Computed values

formula	symmetry	case	functional	remark	result
CdBeS2	I-42d	electrons	HSE06 + spin-orbit coupling	-	peak τ-scaled power factor σS²/τ at 300 K 2.1 ×10¹⁰ W/(m K² s); peak τ-scaled power factor σS²/τ at 600 K 5.9 ×10¹⁰ W/(m K² s); peak τ-scaled power factor σS²/τ at 900 K 13 ×10¹⁰ W/(m K² s)
RhTiAs	F-43m	free holes	r2SCAN + spin-orbit coupling	The undoped crystal's own electrons and holes change the coefficient by 10 μV/K or more up to 10¹⁸ per cm³ at 900 K, and the second set's often at heavier doping and lower temperature too. Those values hang on the gap, and on giving electrons and holes the same relaxation time. r2SCAN usually makes a gap too narrow. HSE06 gives these bands a gap of 1.59 eV	peak τ-scaled power factor σS²/τ at 300 K 14 ×10¹⁰ W/(m K² s); peak τ-scaled power factor σS²/τ at 600 K 48 ×10¹⁰ W/(m K² s); peak τ-scaled power factor σS²/τ at 900 K 91 ×10¹⁰ W/(m K² s)
beta-molybdenum digermanide	I4/mmm	n-type carriers	r2SCAN + spin-orbit coupling	The undoped crystal's own electrons and holes change the coefficient by 10 μV/K or more up to 10²¹ per cm³ at 300 K, up to 10²¹ at 600 K and up to 10²¹ at 900 K, and the second set's often at heavier doping and lower temperature too. Those values hang on the overlap, and on giving electrons and holes the same relaxation time. HSE06 gives these bands no gap	peak τ-scaled power factor σS²/τ at 300 K 15 ×10¹⁰ W/(m K² s); peak τ-scaled power factor σS²/τ at 600 K 34 ×10¹⁰ W/(m K² s); peak τ-scaled power factor σS²/τ at 900 K 49 ×10¹⁰ W/(m K² s)
Sb2AsSe2	C2/m	n-type carriers	r2SCAN + spin-orbit coupling	The undoped crystal's own electrons and holes change the coefficient by 10 μV/K or more up to 10¹⁸ per cm³ at 300 K, up to 10¹⁹ at 600 K and up to 10²⁰ at 900 K, and the second set's often at heavier doping and lower temperature too. Those values hang on the gap, and on giving electrons and holes the same relaxation time. r2SCAN usually makes a gap too narrow. HSE06 gives these bands a gap of 0.29 eV	(S²σ/τ)_max at T = 300 K subject to abs(S) ≥ 100 μV/K 5.1 ×10¹⁰ W/(m K² s); (S²σ/τ)_max at T = 600 K subject to abs(S) ≥ 100 μV/K 17 ×10¹⁰ W/(m K² s); (S²σ/τ)_max at T = 900 K subject to abs(S) ≥ 100 μV/K 38 ×10¹⁰ W/(m K² s)
tin tetrafluoride	I4/mmm	free holes	r2SCAN + spin-orbit coupling	-	peak τ-scaled power factor σS²/τ at 300 K 26 ×10¹⁰ W/(m K² s); peak τ-scaled power factor σS²/τ at 600 K 45 ×10¹⁰ W/(m K² s); peak τ-scaled power factor σS²/τ at 900 K 51 ×10¹⁰ W/(m K² s)
silver aluminium sulfide	P3m1	n-type carriers	r2SCAN + spin-orbit coupling	-	peak τ-scaled power factor σS²/τ at 300 K 21 ×10¹⁰ W/(m K² s); peak τ-scaled power factor σS²/τ at 600 K 52 ×10¹⁰ W/(m K² s); peak τ-scaled power factor σS²/τ at 900 K 83 ×10¹⁰ W/(m K² s)
yttrium hafnate pyrochlore	-	free holes	r2SCAN + spin-orbit coupling	-	peak τ-scaled power factor σS²/τ at 300 K 22 ×10¹⁰ W/(m K² s); peak τ-scaled power factor σS²/τ at 600 K 40 ×10¹⁰ W/(m K² s); peak τ-scaled power factor σS²/τ at 900 K 44 ×10¹⁰ W/(m K² s)
Rh3YC	Pm-3m	n-type carriers	r2SCAN + spin-orbit coupling	The undoped crystal's own electrons and holes change the coefficient by 10 μV/K or more up to 10²¹ per cm³ at 300 K, up to 10²¹ at 600 K and up to 10²¹ at 900 K, and the second set's often at heavier doping and lower temperature too. Those values hang on the overlap, and on giving electrons and holes the same relaxation time. r2SCAN can close a real gap. HSE06 gives these bands no gap	peak τ-scaled power factor σS²/τ at 300 K 1.3 ×10¹⁰ W/(m K² s); peak τ-scaled power factor σS²/τ at 600 K 4.7 ×10¹⁰ W/(m K² s); peak τ-scaled power factor σS²/τ at 900 K 7.5 ×10¹⁰ W/(m K² s)
Ga7Te10	R32	holes	r2SCAN + spin-orbit coupling	The undoped crystal's own electrons and holes change the coefficient by 10 μV/K or more up to 10¹⁹ per cm³ at 900 K, and the second set's often at heavier doping and lower temperature too. Those values hang on the gap, and on giving electrons and holes the same relaxation time. r2SCAN usually makes a gap too narrow. In the DFT code and without spin-orbit coupling, HSE06 gives these bands a gap of 1.58 eV	peak τ-scaled power factor σS²/τ at 300 K 4.9 ×10¹⁰ W/(m K² s); peak τ-scaled power factor σS²/τ at 600 K 5.9 ×10¹⁰ W/(m K² s); peak τ-scaled power factor σS²/τ at 900 K 6.3 ×10¹⁰ W/(m K² s)
iridium(III) bromide	C2/m	free holes	HSE06 + spin-orbit coupling	-	peak τ-scaled power factor σS²/τ at 300 K 20 ×10¹⁰ W/(m K² s); peak τ-scaled power factor σS²/τ at 600 K 26 ×10¹⁰ W/(m K² s); peak τ-scaled power factor σS²/τ at 900 K 26 ×10¹⁰ W/(m K² s)
Al2GeTe4	I-4	n-type carriers	HSE06 + spin-orbit coupling	-	(S²σ/τ)_max at T = 300 K subject to abs(S) ≥ 100 μV/K 5.9 ×10¹⁰ W/(m K² s); (S²σ/τ)_max at T = 600 K subject to abs(S) ≥ 100 μV/K 20 ×10¹⁰ W/(m K² s)
CuNa5O2S	P4/mmm	n-type carriers	r2SCAN + spin-orbit coupling	-	peak τ-scaled power factor σS²/τ at 300 K 6.2 ×10¹⁰ W/(m K² s); peak τ-scaled power factor σS²/τ at 600 K 17 ×10¹⁰ W/(m K² s); peak τ-scaled power factor σS²/τ at 900 K 26 ×10¹⁰ W/(m K² s)